First-principles data

NaBiSn2Br8 (P2/m) / r2SCAN+rVV10 shifted to the HSE06 gap / calculated offset of the absorption onset above the band gap: 0.30 eV / direct absorption onset at α = 10 μm⁻¹: 2.98 eV / direct absorption coefficient at 589 nm: 0.00 per μm / ideal solar cell efficiency η (thickness L = 0.5 μm, direct absorption): 6.8 %
PuTiCl$_{6}$ (No. 12) / r2SCAN+U+rVV10 shifted to the HSE06 gap / calculated offset of the absorption onset above the band gap: 0.21 eV / direct absorption onset at α = 10 μm⁻¹: 3.59 eV / direct absorption coefficient at 589 nm: 0.00 per μm / ideal solar cell efficiency η (thickness L = 0.5 μm, direct absorption): 6.8 %
ordered Mg$_{0.2}$Zn$_{0.8}$Se (No. 156) / r2SCAN shifted to the HSE06 gap / calculated offset of the absorption onset above the band gap: 0.06 eV / direct absorption onset at α = 10 μm⁻¹: 3.94 eV / direct absorption coefficient at 589 nm: 0.00 per μm / ideal solar cell efficiency η (thickness L = 0.5 μm, direct absorption): 10.8 %
ferberite (FeWO4) (P2/c) / r2SCAN+U shifted to the HSE06 gap / calculated offset of the absorption onset above the band gap: 0.24 eV / direct absorption onset at α = 10 μm⁻¹: 3.75 eV / direct absorption coefficient at 589 nm: 0.00 per μm / ideal solar cell efficiency η (thickness L = 0.5 μm, direct absorption): 13.0 %
CuAlCl5 (C2/c) / r2SCAN+rVV10 shifted to the HSE06 gap / calculated offset of the absorption onset above the band gap: 0.10 eV / direct absorption onset at α = 10 μm⁻¹: 2.60 eV / direct absorption coefficient at 589 nm: 0.00 per μm / ideal solar cell efficiency η (thickness L = 0.5 μm, direct absorption): 11.4 %
Sr3LaFe2O8 (Amm2) / r2SCAN+U shifted to the HSE06 gap / calculated offset of the absorption onset above the band gap: 0.18 eV / direct absorption onset at α = 10 μm⁻¹: 1.23 eV / ideal solar cell efficiency η (thickness L = 0.5 μm, direct absorption): 26.3 %
BaFeRhO$_{6}$ (No. 149) / r2SCAN+U shifted to the HSE06 gap / calculated offset of the absorption onset above the band gap: 0.03 eV / direct absorption onset at α = 10 μm⁻¹: 1.96 eV / direct absorption coefficient at 589 nm: 1.2 per μm / ideal solar cell efficiency η (thickness L = 0.5 μm, direct absorption): 25.3 %
BaCu$_{2}$MnCl$_{8}$ (No. 12) / r2SCAN+U+rVV10 shifted to the HSE06 gap / calculated offset of the absorption onset above the band gap: 0.13 eV / direct absorption onset at α = 10 μm⁻¹: 1.93 eV / direct absorption coefficient at 589 nm: 32 per μm / ideal solar cell efficiency η (thickness L = 0.5 μm, direct absorption): 27.2 %
Y$_{4}$N$_{2}$Se$_{2}$S (No. 12) / r2SCAN shifted to the HSE06 gap / calculated offset of the absorption onset above the band gap: 0.68 eV / direct absorption onset at α = 10 μm⁻¹: 3.68 eV / direct absorption coefficient at 589 nm: 0.00 per μm / ideal solar cell efficiency η (thickness L = 0.5 μm, direct absorption): 5.5 %